| Compound | Space group | Method | Remark | Result |
|---|---|---|---|---|
| BaSn2IF5 | Pmma | DFT (r2SCAN) | - | volume of the conventional unit cell 369.4 Å³; number of atoms in the cell 18 |
| hexagonal TiAs | P63/mmc | DFT (LDA) | - | cell volume 130.9 Å³; number of atoms in the cell 8 |
| tetragonal TaRuCo2 | P4/mmm | DFT-PBE | - | unit cell volume 51.95 Å³; number of atoms in the cell 4 |
| monoclinic GeH2At2 | C2/m | r2SCAN+rVV10 | - | unit cell volume (10 atoms) 293.9 Å³; volume per atom 29.39 Å³ |
| trigonal Ti3V3Al2C4 | P-3m1 | DFT-PBE | - | unit cell volume (12 atoms) 141.8 Å³ |
| NiSi | Pmmn | DFT-PBEsol | - | cell volume V 45.23 Å³; number of atoms in the cell 4; volume per atom 11.31 Å³ |
| tetragonal Cd2SPo | I-42d | rSCAN | - | conventional cell volume 500.7 Å³; number of atoms in the cell 16 |
| hexagonal Y8RuAl3 | P63mc | DFT (r2SCAN) | - | unit cell volume 633.8 Å³; number of atoms in the cell 24 |
| orthorhombic Mg2ZnO3 | Immm | r2SCAN+rVV10 | - | unit cell volume 112.4 Å³; number of formula units Z 2 |
| Heusler NbNi2Ga | Fm-3m | DFT (r2SCAN) | - | cell volume V (Z = 4) 208.7 Å³ |
| orthorhombic RbAuO2 | Cmcm | SevenNet-l3i5 (machine-learned potential) | - | volume of the conventional unit cell (Z = 4) 365.6 Å³; volume per atom 22.85 Å³ |
| cubic Ce3GaN | Pm-3m | hybrid DFT (HSE06) | doubtful | unit cell volume 123.9 Å³; number of atoms in the cell 5; volume per atom 24.77 Å³ |
| orthorhombic CsCuZnSe2 | Cmme | r2SCAN+D4 | - | unit cell volume (20 atoms) 542.2 Å³ |
| monoclinic BaGdS2 | C2/m | PET-OMat-S (machine-learned potential) | - | unit-cell volume 215.4 Å³; number of atoms in the cell 8 |
| trigonal AlGa2N2P | P3m1 | DFT (r2SCAN) | - | unit cell volume (Z = 1) 82.11 Å³ |
| orthorhombic CSi7 | Amm2 | GFN1-xTB (tight binding) | - | cell volume V 305.2 Å³; number of atoms in the cell 16; volume per atom 19.08 Å³ |
| triclinic RaFe2O3(OH)2·9H2O | P-1 | r2SCAN+U+rVV10 | - | volume of the conventional unit cell 655.6 Å³; number of formula units Z 2 |
| cubic AlAs | - | GFN1-xTB (tight binding) | - | conventional cell volume (8 atoms) 173.6 Å³ |
| orthorhombic B4AlP3As2 | Imm2 | BEEF-vdW | - | cell volume V (20 atoms) 286.4 Å³; volume per atom 14.32 Å³ |
| trigonal LiPrMg4Bi4 | P3m1 | DFT (r2SCAN) | - | volume of the unit cell (10 atoms) 288.1 Å³ |
| tetragonal AgAlO2 | I-42d | hybrid DFT (HSE06) | - | volume of the conventional unit cell 203.9 Å³; number of formula units Z 4; volume per atom 12.75 Å³ |
| VMo4Si3 | I4/mcm | DFT (r2SCAN) | - | volume of the unit cell (32 atoms) 444.2 Å³; volume per atom 13.88 Å³ |
| hexagonal Mo4AuN2 | P63/mmc | DFT (r2SCAN) | - | cell volume (14 atoms) 178.1 Å³ |
| BeZnHg3Te5 | Pm | PET-OMAD-S (machine-learned potential) | - | cell volume (20 atoms) 612.7 Å³ |